Computed values

GGA-PBEsol gives Zr3TiO8 (P-43m) (+2.4% biaxial strain in the (001) plane, other dimensions held) (remark: doubtful) a hole mass (harmonic mean over directions) of 2.712 m_e.
r2SCAN with HSE06 band edges gives an oxygen-site vacancy (VO) in silver metagermanate (P212121) (site 4a at 0.15 0.92 0.96, in equilibrium with the phases into which the crystal would decompose) (remark: further charges may be stable) a formation energy with Fermi level in mid gap of 1.67 eV.
r2SCAN meta-GGA predicts that BaGd2ZnO5 (Pnma) (at 600 K) has a frequency below which heat is carried in 100 nm grains (50%) of 55 cm-1 and a frequency below which heat is carried in 100 nm grains (90%) of 259 cm-1.
r2SCAN+rVV10 gives HfNbSe4 (C2/m) a wavelength (dip in reflectance) of 410 nm and a reflectance (dip in reflectance) of 24 %.
r2SCAN+U gives YMnAlO5 (Pbam) an energy above hull of 0.0 meV/atom and a density of 4.95 g/cm³.
r2SCAN+D3(BJ) predicts that HfZrCN (Pmn21) has a formation energy of -1.16 eV/atom.
r2SCAN meta-GGA predicts that tetraphosphorus triselenide (R3m) has a theoretical band gap of 2.00 eV.
r2SCAN0 predicts that La2FeAlO6 (C2/m) (+3% biaxial strain in the (001) plane) has a largest spin moment on one atom of 4.269 μB.
r2SCAN+rVV10 predicts that amorphous Ge0.4Se0.38As0.22 (remark: a learned potential made the glass) has an electronic dielectric constant of 14.1 and a static dielectric constant of 21.2.
r2SCAN meta-GGA predicts that SrMgIrZn2 (P4/mmm) has a resistivity times mean free path along worst axis of 20.0 ×10⁻¹⁶ Ω m².
r2SCAN+rVV10 gives a film of orthorhombic Rb2P3(111) on SiC(110) (F-43m) a work of separation of 0.565 J/m², a shortest distance across of 2.46 Å and an interface dipole of -2.27 eV.
r2SCAN meta-GGA gives Ba5TaN4F2 (Amm2) (remark: has imaginary modes; may be too low, without LO-TO splitting) a highest phonon frequency of 785 cm-1.
r2SCAN with HSE06 band edges predicts that a VB2/Ge(001) Schottky junction (remark: this method failed its lab check) has an electron barrier of 0.58 eV and a hole barrier of 0.08 eV.
r2SCAN+rVV10 predicts that TlSn2Br5 (I4/mcm) has a highest phonon frequency of 186 cm-1, a highest longitudinal phonon frequency at gamma of 184 cm-1, a mean phonon frequency of 79 cm-1, a Debye temperature of the mean phonon frequency of 151 K, a widest phonon gap of 0 cm-1 and a zero point energy of 14.7 meV/atom.
r2SCAN with HSE06 band edges predicts that substitutional manganese on the magnesium site (MnMg) in CuMg2GaSe4 (I-42m) (in the growth that favours it most) has a formation energy with Fermi level at valence band top (charge -1) of 2.65 eV.
r2SCAN meta-GGA gives NaP4N7 (Pmn21) a theoretical band gap of 4.90 eV.
r2SCAN meta-GGA predicts that CsAgPbF6 (P312) has an electron effective mass of 1.10 m_e.
r2SCAN+U predicts that LiFe3O4 (P-1) has an electron mass (at 2° from [10−1]) of 3.8 m_e, an electron mass (at 9° from [1−10]) of 8.9 m_e and an electron mass (at 26° from [111]) of 26 m_e.
r2SCAN meta-GGA predicts that CaLa2Ni3Pt6 (R-3m) (remark: metallic, and in good metals electrons carry most of the heat) has a bulk over shear modulus of 2.63, a longitudinal sound speed of 4.23 km/s, a transverse sound speed of 2.12 km/s, a mean sound speed of 2.38 km/s, a Debye temperature of 271 K and a minimum lattice thermal conductivity of 0.69 W/(m K).
r2SCAN meta-GGA gives Sm2Ru3Ga5 (Ibam) a formation energy of -0.58 eV/atom.
r2SCAN+rVV10 and r2SCAN gives CdSnAsP (I212121) an electron Frohlich coupling of 0.059, an electron polaron binding of 1.9 meV, an electron polaron mass of 0.038 m_e, a hole Frohlich coupling of 0.153, a hole polaron binding of 4.9 meV and a mean longitudinal polar phonon of 32 meV.
r2SCAN meta-GGA predicts that nickel polonide (P63/mmc) (remark: One compound that might be among its lowest competing phases, Ni23Po42 (structure by analogy, space group P-1, with 65 atoms in its primitive cell), went uncalculated, so the energy above the hull may be too low) has an energy above hull of 102 meV/atom.
GGA-PBEsol predicts that KNaSrSn (F-43m) has an elastic constant C44 of 15.80 GPa, a Poisson's ratio (Hill average) of 0.228, a longitudinal speed of sound in a polycrystal of 3.317 km/s, a transverse speed of sound in a polycrystal of 1.969 km/s and an elastic Debye temperature of 203.8 K.
r2SCAN+rVV10 gives the 237Np nuclear gamma resonance (NGR) spectrum of K4InNp3Se8 (R-3m) an isomer shift against NpAl2 (Np) of 22 mm/s.